Calculated properties

Q: What does r2SCAN+rVV10 with HSE06 band edges give for Te vacancy in Bi2WO4(TeO3)2 in C2/c (remark: further charges may be stable)?
A: The double donor level (2+/+) above Ev is 0.42 eV, the double donor level (2+/+) below Ec is 3.48 eV, the donor level (+/0) above Ev is 1.20 eV, the donor level (+/0) below Ec is 2.71 eV, the transition level (0/4-) above Ev is 1.61 eV and the transition level (0/4-) below Ec is 2.29 eV.

Task: estimate the r2SCAN with HSE06 band edges result for C_O in monoclinic Cd2H2O6S in C2/c, #15 (Wyckoff position 8f (0.11, 0.42, 0.41)).
Answer: double donor level (2+/+) above Ev 2.24 eV, double donor level (2+/+) below Ec 2.34 eV, double acceptor level (-/2-) above Ev 4.05 eV and double acceptor level (-/2-) below Ec 0.52 eV

Q: What does r2SCAN with HSE06 band edges give for O_i in orthorhombic magnesium zinc oxide MgZn2O3 in Imm2, #44 (remark: further charges may be stable)?
A: The acceptor level (0/-) above Ev is 2.73 eV and the acceptor level (0/-) below Ec is 0.48 eV.

Task: estimate the r2SCAN+rVV10 with HSE06 band edges result for Sn vacancy in BaZnSnS4 in Fdd2 (site 16b at 0.07 0.38 0.29) (remark: further charges may be stable).
Answer: transition level (3-/4-) above Ev 3.02 eV and transition level (3-/4-) below Ec 0.40 eV

Q: What does r2SCAN with HSE06 band edges give for Zr_Po in cubic O2Po in Fm-3m, #225 (remark: further charges may be stable)?
A: The transition level (4+/2+) above Ev is 0.64 eV, the transition level (4+/2+) below Ec is 1.94 eV, the transition level (2+/0) above Ev is 0.76 eV and the transition level (2+/0) below Ec is 1.82 eV.

Q: What does r2SCAN with HSE06 band edges give for Co_Nb in monoclinic cobalt niobium oxide CoNbO4 in C2/m, #12?
A: The double acceptor level (-/2-) above Ev is 2.39 eV and the double acceptor level (-/2-) below Ec is 0.97 eV.

Task: estimate the r2SCAN+rVV10 with HSE06 band edges result for Cl_i in triclinic Cl3I2Ta in P-1, #2.
Answer: donor level (+/0) above Ev 1.43 eV, donor level (+/0) below Ec 1.01 eV, acceptor level (0/-) above Ev 1.62 eV and acceptor level (0/-) below Ec 0.82 eV

Q: What does r2SCAN+rVV10 with HSE06 band edges give for K on Ba's site in BaIn2Se4 in Fddd (site 8b at 0.12 0.12 0.62) (remark: further charges may be stable)?
A: The acceptor level (0/-) above Ev is 0.42 eV and the acceptor level (0/-) below Ec is 2.25 eV.

Q: What does r²SCAN give for interstitial Na in amorphous WO3 (mean over sites) (remark: the same calculation in HSE06 failed its lab check; a learned potential made the glass)?
A: The donor level (+/0) above Ev is 2.54 eV.

Task: estimate the r2SCAN with HSE06 band edges result for O_i in tetragonal silver cadmium oxide Ag2CdO4 in I41/a, #88.
Answer: donor level (+/0) above Ev 0.89 eV and donor level (+/0) below Ec 1.26 eV

Q: What does r2SCAN+rVV10 with HSE06 band edges give for Ni on Ag's site in CsAg5Te3 in P42/mnm (site 8i at 0.01 0.4 0)?
A: The donor level (+/0) above Ev is 0.06 eV and the donor level (+/0) below Ec is 0.46 eV.

Task: estimate the HSE06 result for H_i in cubic rubidium palladium fluoride Rb2PdF6 in Fm-3m, #225.
Answer: donor level (+/0) above Ev 2.19 eV, donor level (+/0) below Ec 2.42 eV, acceptor level (0/-) above Ev 3.55 eV and acceptor level (0/-) below Ec 1.06 eV

Q: What does r2SCAN with HSE06 band edges give for Fe_Mg in trigonal magnesium zinc nitride MgZn2N2 in P-3m1, #164 (remark: further charges may be stable)?
A: The donor level (+/0) above Ev is 1.19 eV.

Task: estimate the r²SCAN result for Ce_Hf in melt-quenched amorphous Hf16.67Si16.67O66.67 (mean across sites) (remark: the same calculation in HSE06 failed its lab check; a learned potential made the glass).
Answer: donor level (+/0) above Ev 0.00 eV and acceptor level (0/-) above Ev 2.65 eV

Task: estimate the DD-RSH-CAM result for Sn_In in monoclinic In2Li2Se6Si in Cc, #9 (4a (0.02, 0.4, 0.31)).
Answer: donor level (+/0) above Ev 2.09 eV, donor level (+/0) below Ec 0.91 eV, acceptor level (0/-) above Ev 2.21 eV and acceptor level (0/-) below Ec 0.78 eV

Q: What does r2SCAN with HSE06 band edges give for V_O in Wadsley–Roth Nb9O25P in I-4, #82 (8g (0.18, 0.78, 0.02)) (remark: further charges may be stable; By its imaginary polar vibration the perfect crystal would distort at 0 K, and these numbers are for the undistorted form)?
A: The double donor level (2+/+) above Ev is 3.68 eV, the double donor level (2+/+) below Ec is 0.01 eV, the donor level (+/0) above Ev is 3.69 eV and the donor level (+/0) below Ec is 0.00 eV.

Task: estimate the r2SCAN with HSE06 band edges result for P on Si's site in hexagonal WSi2 in P6222 (remark: further charges may be stable).
Answer: donor level (+/0) above Ev 0.44 eV and donor level (+/0) below Ec 0.00 eV

Task: estimate the HSE06 result for H_i in β-O3TeTl2.
Answer: transition level (+/-) above Ev 2.62 eV and transition level (+/-) below Ec 0.48 eV

Task: estimate the r2SCAN with HSE06 band edges result for interstitial H in MgBe2S3 in Cc.
Answer: transition level (+/-) above Ev 2.28 eV and transition level (+/-) below Ec 1.84 eV

Task: estimate the HSE06 result for V_N in orthorhombic Ca4MgN6Si2 in Fddd, #70 (Wyckoff position 16f (0.12, 0.49, 0.12)).
Answer: acceptor level (0/-) above Ev 3.36 eV and acceptor level (0/-) below Ec 0.29 eV

Task: estimate the r2SCAN with HSE06 band edges result for S_N in sodalite-type Mg4N12P6S.
Answer: transition level (+/-) above Ev 4.38 eV and transition level (+/-) below Ec 1.97 eV

Q: What does HSE06 give for Sn_Ba in rhombohedral barium tin niobium oxide Ba6SnNb4O18 in R-3m, #166 (multiplicity 6, Wyckoff letter c, fractional position 0, 0, 0.09)?
A: The transition level (2+/0) above Ev is 1.89 eV and the transition level (2+/0) below Ec is 2.88 eV.

Q: What does r2SCAN with HSE06 band edges give for V_O in tetragonal strontium lanthanum platinum oxide SrLa2PtO5 in P4/mbm, #127 (Wyckoff site 2b, x = 0, y = 0, z = 0.5) (remark: further charges may be stable; The perfect crystal gains by a distortion that a defect or a carrier set off in another calculation, so it is probably unstable at 0 K, and these numbers are for the undistorted form)?
A: The transition level (2+/0) above Ev is 1.52 eV and the transition level (2+/0) below Ec is 2.31 eV.

Q: What does r2SCAN with HSE06 band edges give for Ga vacancy in orthorhombic LaGaO3 in Pnma (remark: further charges may be stable)?
A: The transition level (+/2-) above Ev is 1.25 eV, the transition level (+/2-) below Ec is 4.17 eV, the triple acceptor level (2-/3-) above Ev is 1.34 eV and the triple acceptor level (2-/3-) below Ec is 4.07 eV.